We ran r2SCAN on Y2Rh5SiB2 (space group P4/mbm) and found that its minimum Rh–B interatomic distance is 2.26 angstrom, its minimum Rh–Si interatomic distance is 2.64 angstrom and its minimum Y–B interatomic distance is 2.66 angstrom. We ran r2SCAN on AcNbON2 (space group P4mm) and found that its minimum Nb–O interatomic distance is 1.92 angstrom, its minimum Nb–N interatomic distance is 2.07 angstrom and its minimum Ac–N interatomic distance is 2.66 angstrom.